Crystal; Symmetry; Case; Functional; Result
NiMoO(PO4)2; Pnma; -; r²SCAN+U; "hole mass (along b) 2.0 m_e; hole mass (along a) 9.1 m_e"
Ga6NTa10; P-31m, trigonal; -; DFT (r2SCAN); "states at the Fermi level per eV per atom of its element (Ta 5d) 0.47; states at the Fermi level per eV per atom of its element (Ga 4s) 0.006; states at the Fermi level per eV per atom of its element (Ga 4p) 0.063; states at the Fermi level per eV per atom of its element (N 2p) 0.015"
As2CdSr2; Cmc2_1, orthorhombic; -; HSE06+D3; energy of formation -1.12 eV/atom
NiRuY2; Fm-3m, cubic; -; DFT (r2SCAN); bulk modulus 100 GPa
B2NbW; Amm2, orthorhombic; -; DFT (r2SCAN); "field gradient Vzz (Nb) 0.92 ×10²¹ V/m²; field gradient's asymmetry (Nb) 0.28; quadrupole coupling size (Nb) 7.09 MHz; highest NQR line (Nb) 1.17 MHz; field gradient Vzz (W) -7.05 ×10²¹ V/m²; field gradient's asymmetry (W) 0.77"
Y3SiTe2; Immm; (105) surface; r²SCAN+rVV10; surface energy 0.79 J/m2
Br8Ca3Sr; R-3m, rhombohedral; -; r²SCAN+rVV10; volume 33.3 Å³/atom
GaGe3Rh4Sr2; P-4m2, tetragonal; -; DFT (r2SCAN); "quadrupole coupling size (Ga) 7.87 MHz; highest NQR line (Ga) 3.93 MHz"
NaCl-type LaS; -; -; r²SCAN+rVV10; "elastic constant C33 212 GPa; elastic constant C44 23.4 GPa; elastic constant C66 23.4 GPa"
BaSnGe3O9; P-6c2; -; DFT (r2SCAN); "field gradient Vzz (Ge) 7.02 ×10²¹ V/m²; field gradient's asymmetry (Ge) 0.64; quadrupole coupling size (Ge) 33.3 MHz; highest NQR line (Ge) 5.36 MHz"
In3IrPd2Y3; P-62m, hexagonal; -; DFT (r2SCAN); "elastic constant (C11) 138 GPa; elastic constant (C12) 86.8 GPa; elastic constant (C13) 89.4 GPa; elastic constant (C33) 107 GPa; elastic constant (C44) 39.8 GPa"
Ag2S2Sr; P-3m1, trigonal; -; optB88-vdW; lowest optical phonon at the zone centre (negative if imaginary) 63.76 cm⁻¹